Task: estimate the a fit to the RPA's screening (on r2SCAN's bands) result for AgHg2AlS4 [I-42m].
Answer: range-separation parameter μ 1.23 Å⁻¹

Q: What does a fit to the RPA's screening (on r2SCAN's bands) give for strontium peroxide (SrO₂) [#87]?
A: The range-separation parameter μ is 1.32 Å⁻¹.